Computed values

According to hybrid DFT (HSE06), B on Ga's site next to Li on Ga's site in wurtzite GaN [P63mc] (remark: the host may rearrange around B_Ga–Li_Ga(+1)) has a total magnetic moment in charge state +1 of 1 Bohr magnetons.
At the hybrid DFT (HSE06) level, a complex of substitutional Sc on the Si site and substitutional vanadium on the Si site in 4H-carborundum [P63mc, no. 186] shows a total magnetic moment in charge state +1 of 1 Bohr magnetons, a total magnetic moment in charge state 0 of 0 Bohr magnetons, a total magnetic moment in charge state -1 of 1 Bohr magnetons and a total magnetic moment in charge state -2 of 2 Bohr magnetons.
At the hybrid DFT (HSE06) level, La on Zr's site next to Mg on Hf's site in HfZrO4 [Pc] (an ordered alloy) (remark: the host may rearrange around La_Zr–Mg_Hf(+2); another spin is within 0.1 eV) shows a total magnetic moment in charge state +2 of 1 Bohr magnetons.